| Formula | Space group | Method | Result |
|---|---|---|---|
| tetragonal Cd4MgO5 | I-4, #82 | MACE-MPA-0 (machine-learned potential) | lowest optical phonon frequency at Γ (imaginary shown as negative) 80.17 cm-1 |
| trigonal Al8Sc3Ba | P3m1, #156 | PBEsol | lowest optical phonon frequency at Γ (imaginary shown as negative) 105.7 cm-1; phonon-limited in-plane resistivity ρ_ab at 300 K 55.66 micro-ohm cm; ρ_c (phonon-limited, 300 K) 42.36 micro-ohm cm; λ_e-ph 0.492; electron mean free path (EMFP) at 300 K 3.975 nm |